| compound | space group | case | method | remark | result |
|---|---|---|---|---|---|
| BaHgF6 | R-3m | - | DFT (r2SCAN) | - | mean Ba Bader volume 23.1 Å³; mean Hg Bader volume 14.5 Å³; mean F Bader volume 14.5 Å³ |
| Ba2MgPt4Sb3 | #115 | - | DFT (r2SCAN) | - | average interband ε₂ between 800 and 2500 nm 20 |
| SrTeF6 | #12 | - | DFT (r2SCAN) | - | energy above the convex hull 137 meV atom⁻¹; cohesive energy per atom 4.04 eV atom⁻¹; density ρ 4.37 g/cm3; formation energy with SOC -2.861 eV atom⁻¹ |
| Ta3SnSi | #65 | - | DFT (r2SCAN) | doubtful | density of states within about 0.2 eV of the Fermi energy 0.509 states/eV per atom |
| BaCu6Ge2S8 | Pbcm | Sb on Ge's site, site 4c at 0.01 0.25 0 | r2SCAN with HSE06 band edges | - | number of unpaired electrons in the +1 charge state 0.00; number of unpaired electrons in the 0 charge state 1; number of unpaired electrons in the -1 charge state 0.00 |
| Ba3Cu/a-Al2O3 gate stack | - | - | r2SCAN with HSE06 band edges | a learned potential made the glass; doubtful | Schottky barrier Φ_p 5.264 eV |
| Y2MgPdO6 | P21/c | - | DFT (r2SCAN) | - | mean Y Bader volume 12.1 Å³; mean Mg Bader volume 4.4 Å³; mean Pd Bader volume 10.5 Å³; mean O Bader volume 12.4 Å³ |
| A15 Ta3Si | Pm-3n | - | AM05 | - | density of states within about 0.4 eV of the Fermi energy 0.916 states/eV per atom |
| Sc7Sn3C2 | #65 | - | DFT (r2SCAN) | metallic, and in good metals electrons carry most of the heat | ratio of bulk to shear moduli (K/G) 1.69; longitudinal wave velocity 5.68 km/s; transverse wave speed c_T 3.27 km/s; v_m 3.63 km/s; Debye temperature T_D 403 K; theoretical minimum κ_L 0.94 W/m-K |
| pyrochlore europium stannate | - | - | DFT (r2SCAN) | - | elastic stiffness constant C11 301 GPa; elastic stiffness constant C12 111 GPa; elastic stiffness constant C44 93.0 GPa |
| Co7In | #225 | cell parameters taken from Rh7In | hybrid DFT (HSE06) | - | softest optical mode frequency at q = 0 (negative if unstable) 83.86 1/cm |
| SrRhNiGa2 | #119 | Co replacing Rh, substitution level 1/5 | DFT (r2SCAN) | - | ΔE_sub 1.47 eV |
| Rh2NiIn4 | #139 | - | DFT-PBEsol | without LO-TO splitting | highest optical phonon frequency at Γ 232 1/cm |
| cubic LaCd(100) deposited on tetragonal Pr2O2Te(102) | - | - | r2SCAN+rVV10 | - | shortest nearest-neighbour distance across the interface 2.32 Å; interfacial dipole 1.01 eV |
| Fm-3m BaF2(110) on Fddd Ag2SeO4(011) | - | - | r2SCAN+rVV10 | - | interfacial work of separation 0.739 J/m²; shortest nearest-neighbour distance across the interface 2.36 Å; interfacial dipole -1.60 eV |
| Hf3Si2 | #127 | -3% (110) biaxial strain | DFT-PBEsol | - | softest optical mode frequency at q = 0 (negative if unstable) 103.4 1/cm |
| NiRuAl2 | P4/mmm | - | DFT (r2SCAN) | - | free-carrier plasma frequency 5.00 eV; square root of the mean-square Fermi velocity 6.03 ×10⁵ m/s; electrical resistivity times electron MFP 12.8 ×10⁻¹⁶ Ω m²; lowest plasma frequency ω_p 4.55 eV; Drude plasma energy (maximum over directions) 5.21 eV; figure of merit ρλ along the optimal transport axis 11.1 ×10⁻¹⁶ Ω m² |
| SrAu2Ga2Sn | P-3m1 | - | DFT (r2SCAN) | - | Sr-site V_zz 0.43 ×10²¹ V/m²; EFG asymmetry parameter η at the Sr site 0.00; Sr quadrupolar coupling magnitude 3.17 MHz; highest NQR transition frequency for Sr 0.528 MHz; Ga-site V_zz 9.95 ×10²¹ V/m²; EFG asymmetry parameter η at the Ga site 0.00 |
| Na2ZnGeO4 | #7 | temperature: 300 K | DFT (r2SCAN) | - | median MFP of heat-carrying phonons 58 nm; median v_g of heat-carrying phonons 2.9 km/s; median τ of heat-carrying phonons 16 ps |
| Y4Ir2Au | #166 | - | DFT (r2SCAN) | - | mean Y Bader volume 16.1 Å³; mean Ir Bader volume 35.9 Å³; mean Au Bader volume 26.6 Å³ |
| chalcopyrite zinc germanium diphosphide | - | - | derived from G₀W₀@HSE06 | - | E_g(G0W0) − E_g(HSE06) 0.26 eV |
| Ba2MgPt4Ge3 | #115 | - | DFT (r2SCAN) | - | occupation n_5p per Ba atom 6.0; barycentre of the filled part of the Ba 5p band referenced to the Fermi energy -13.27 eV; occupation n_5d per Pt atom 9.2; barycentre of the filled part of the Pt 5d band referenced to the Fermi energy -3.39 eV; occupation n_4s per Ge atom 1.6; barycentre of the filled part of the Ge 4s band referenced to the Fermi energy -8.76 eV |
| Co4GaGe3 | #146 | double counting: fixed, kelvin: 600 | r2SCAN+DMFT at 600 K with a fixed double counting, paramagnetic | - | gap in the paramagnetic DMFT spectral function 0.0 eV |
| YGeCl5 | #15 | - | r2SCAN+rVV10 | - | heat of formation -1.86 eV atom⁻¹ |
| Sc5NCl8 | #12 | - | DFT (r2SCAN) | - | heat of formation -2.24 eV atom⁻¹ |
| ordered Ba0.5Sr1.5LaO3 | #5 | - | MACE-MPA-0 (machine-learned potential) | - | bulk modulus B 67 GPa |
| BaSrCl4 | R-3m | - | r2SCAN+rVV10 | - | occupation n_5p per Ba atom 6.0; Ba 5p-band center vs. VBM (occupied states) -10.37 eV; occupation n_3p per Cl atom 5.8; Cl 3p-band center vs. VBM (occupied states) -1.17 eV |
| Nb3Rh4In | Pmma | - | DFT (r2SCAN) | - | Nb–Rh nearest-neighbor distance 2.72 Å; Rh–In nearest-neighbor distance 2.78 Å |
| nickel ultraphosphate | #2 | - | r2SCAN+U and HSE06 | - | static dielectric constant 5.1 |
| indium gallium zinc oxide | #10 | Sn replacing Ga next to an In vacancy, chemically ordered alloy | hybrid DFT (HSE06) | Sn_Ga–v_In(-1) can rearrange into a lower defect; Sn_Ga–v_In can rearrange into a lower defect | total magnetization for charge state q = -1 1 Bohr magnetons |
| P63/mmc Pr(0001) on P-3m1 La2O3(0001) | - | - | r2SCAN+rVV10 with HSE06 band edges | this method failed a lab check: a barrier's change between two metals on one substrate; 4f levels left out | Schottky barrier Φ_n 0.928 eV; Schottky barrier Φ_p 4.35 eV |
| LiTi2N3 | #71 | - | DFT (r2SCAN) | - | heat of formation -1.61 eV atom⁻¹ |